Simulation summary

At the DFT (PBEsol) level, Zr$_{2}$HfC [P6$_{3}$/mmc] shows a unit cell volume (Z = 2) of 143.2 Å³.

According to r2SCAN meta-GGA, RbSbF$_{6}$ (rubidium hexafluoroantimonate) [R$\bar{3}$] has a unit cell volume (hexagonal axes, 24 atoms) of 386.6 Å³ and a volume per atom of 16.11 Å³.